Computed values

We ran r2SCAN+rVV10 on KNaLi12S7 [P4/nmm] and found that its net spin moment is 0.0 μ_B/atom.